Within a calculation of effective masses (r2SCAN on HSE06's structure, without spin-orbit coupling), PbSb2O6-type SrSb2O6 [P-31m] is found to have an average hole effective mass of 5.31 m₀, an electron density-of-states effective mass of 0.43 m₀, a lightest principal electron mass of 0.38 m₀, a largest principal value of the conduction-band effective mass tensor of 0.57 m₀, a splitting between the lowest and next conduction bands at the conduction band minimum of 3.08 eV and a hole density-of-states effective mass of 8.36 m₀. CoSrO$_{2}$ [Fmmm] was studied in r2SCAN, averaged at 300 K, where its average hole effective mass equals 3.81 m₀. Within r2SCAN+rVV10, averaged at 300 K, Zr$_{2}$N$_{2}$ICl [R3m] is found to have an average hole effective mass of 0.69 m₀. Within r2SCAN+U, averaged at 300 K, NiSrO$_{2}$ [Fd-3m] is found to have an average hole effective mass of 1.82 m₀. CdSb$_{2}$S$_{3}$Br$_{2}$ [P-3m1] was studied in r2SCAN+rVV10, averaged at 300 K, where its average hole effective mass equals 1.38 m₀. AuLi$_{7}$N$_{2}$ [Cmmm] was studied in r2SCAN+rVV10, averaged at 300 K, where its average hole effective mass equals 0.27 m₀. Within a calculation of effective masses (r2SCAN on HSE06's structure, without spin-orbit coupling), AgLi$_{5}$As$_{2}$ [Pmmn] is found to have an average hole effective mass of 0.30 m₀, an electron density-of-states effective mass of 0.43 m₀, a lightest principal electron mass of 0.24 m₀, a largest principal value of the conduction-band effective mass tensor of 0.30 m₀, a splitting between the lowest and next conduction bands at the conduction band minimum of 2.02 eV and a hole density-of-states effective mass of 0.84 m₀. Sn$_{2}$CsI$_{5}$ [I4/mcm] was studied in r2SCAN+rVV10, averaged at 300 K, where its average hole effective mass equals 1.60 m₀. In the lab, TiO2 (anatase, I41/amd) shows a hole mass of 0.8 m_e. Within r2SCAN+rVV10, averaged at 300 K, TiO$_{2}$ (titanium dioxide) [P4$_{2}$/nmc] is found to have an average hole effective mass of 1.70 m₀. Experimentally, Cu2S (chalcocite, P21/c) has a hole mass of 1.5 m_e (approximate). tetragonal chalcocite (copper(I) sulfide) was studied in r2SCAN, averaged at 300 K, where its average hole effective mass equals 1.81 m₀. Within a calculation of effective masses (r2SCAN on HSE06's structure, without spin-orbit coupling), ZrCuKSe$_{3}$ [Cmcm] is found to have an average hole effective mass of 0.48 m₀, an electron density-of-states effective mass of 1.64 m₀, a lightest principal electron mass of 0.26 m₀, a largest principal value of the conduction-band effective mass tensor of 7.74 m₀, a splitting between the lowest and next conduction bands at the conduction band minimum of 0.10 eV and a hole density-of-states effective mass of 0.97 m₀. ZnLiBO$_{3}$ [C2/c] was studied in a calculation of effective masses (r2SCAN on HSE06's structure, without spin-orbit coupling), where its average hole effective mass equals 3.26 m₀, its electron density-of-states effective mass equals 0.52 m₀, its lightest principal electron mass equals 0.48 m₀, its largest principal value of the conduction-band effective mass tensor equals 0.56 m₀, its splitting between the lowest and next conduction bands at the conduction band minimum equals 1.53 eV and its hole density-of-states effective mass equals 5.77 m₀. TlCs$_{2}$AsI$_{6}$ [R-3] was studied in r2SCAN+rVV10, averaged at 300 K, where its average hole effective mass equals 0.11 m₀. Within r2SCAN, averaged at 300 K, Sn$_{2}$TeBr$_{2}$ [R-3m] is found to have an average hole effective mass of 0.58 m₀. ThTeSeI2 [C2/m] was studied in r2SCAN, averaged at 300 K, where its average hole effective mass equals 3.28 m₀. Within r2SCAN, averaged at 300 K, Tl2SiS3 [P-1] is found to have an average hole effective mass of 1.17 m₀.